DFT results

CdGa2O2 in P-3m1; r2SCAN; unit cell volume (Z = 1): 78.05 Å³
UPtGa5 in P4/mmm; PBEsol; unit cell volume (7 atoms): 123.9 Å³; volume per atom: 17.71 Å³
NiCN2 in R-3m; PBEsol; conventional cell volume (hexagonal axes, 12 atoms): 112.1 Å³; volume per atom: 9.338 Å³
Y2C in Cmcm; MACE-MPA-0 (machine-learned potential); unit cell volume: 280.1 Å³; number of formula units Z: 4
BaZnO2 in P3121; HISS; volume of the conventional unit cell: 199.3 Å³; number of formula units Z: 3; volume per atom: 16.61 Å³
MnPdPt2O6 in Cmmm; r2SCAN (remark: not the ground state); conventional cell volume: 226.8 Å³; number of formula units Z: 2
Li2O in Fm-3m; PBE; cell volume: 102.2 Å³; number of formula units Z: 4; volume per atom: 8.516 Å³
Ti7Fe4Co2 in C2/m; PET-OMat-S (machine-learned potential); cell volume: 353.3 Å³; number of formula units Z: 2
Sr2PrSbO6 in P21/c; r2SCAN; cell volume (Z = 2): 299.0 Å³
InAlPAs in Pmm2; GFN1-xTB (tight binding); unit cell volume: 287.1 Å³; number of atoms in the cell: 12; volume per atom: 23.93 Å³
RhPt3Ga in Cmcm; r2SCAN; conventional cell volume (20 atoms): 294.4 Å³
Ba2TbSbO6 in Fm-3m; MACE-MPA-0 (machine-learned potential); unit cell volume: 622.7 Å³; number of atoms in the cell: 40